Simulation summary

At the HSE level, a (001)-oriented surface of Sr$_{5}$As$_{4}$ in #64 (terminated by 2 Sr over As, from the bulk band edges) shows a surface ionization potential of 2.54 eV. According to r²SCAN, a (11$\bar{2}$0)-oriented surface of TlZnGaO$_{4}$ in #160 has a surface ionization potential of 6.06 eV. At the HSE level, a (100)-oriented surface of LiMn$_{2}$O$_{4}$ in #12 (terminated by Mn$_{2}$O$_{4}$ over Li, from the bulk band edges) shows a surface ionization potential of 7.30 eV. At the r2SCAN+rVV10 level, a (001)-oriented surface of Ag$_{2}$HgSiTe$_{2}$Se$_{2}$ in #5 (terminated by a half layer of Hg over Te, from the bulk band edges) shows a surface ionization potential of 5.13 eV. According to HSE, a (010)-oriented surface of ScRhO$_{3}$ in #14 (terminated by a half layer of O over O and 2 Rh, from the bulk band edges) has a surface ionization potential of 6.24 eV. At the r²SCAN level, the (010) surface of In2V2O7 in C2/m shows a surface ionization potential of 5.08 eV. According to r2SCAN+U, the (0001) surface of BaFe4O7 in P63/m (ending in Fe over 3 O, from the bulk band edges) has a surface ionization potential of 5.04 eV. At the r²SCAN level, a (100)-oriented surface of MgInAlTe$_{4}$ in #82 shows a surface ionization potential of 5.63 eV. At the HSE level, a (210)-oriented surface of ordered Mg$_{0.75}$Hg$_{0.25}$Te in #215 (terminated by Hg (out of MgHg) over a half layer of Te, a half layer of Mg and 2 Te, from the bulk band edges) shows a surface ionization potential of 5.88 eV. According to r2SCAN+rVV10, a (10$\bar{1}$1)-oriented surface of BaAgSb in #194 (terminated by a half layer of Ba over Ag, from the bulk band edges) has a surface ionization potential of 2.44 eV. According to HSE, the (11-20) surface of Mg3Ga2S6 in R3 (ending in MgS2 over 2 Mg, from the bulk band edges) has a surface ionization potential of 6.58 eV. At the r2SCAN+D4 level, a (0001)-oriented surface of Bi$_{2}$CdSe$_{2}$S$_{2}$ in #166 shows a surface ionization potential of 6.01 eV. At the r2SCAN+rVV10 level, the (011) surface of Ho2PoS2 in Immm (remark: 4f levels left out) shows a surface ionization potential of 5.54 eV. According to HSE, the (100) surface of LuAgTe2 in P-421m (10.3 Å film) has a surface ionization potential of 5.80 eV. At the HSE level, a (112)-oriented surface of BaMgCoF$_{6}$ in #15 (terminated by 4 F over MgCo, from the bulk band edges) shows a surface ionization potential of 6.82 eV. At the r2SCAN+U level, a (001)-oriented surface of Ba$_{2}$CoO$_{4}$ in #62 (terminated by Ba over 2 O, from the bulk band edges) shows a surface ionization potential of 4.06 eV.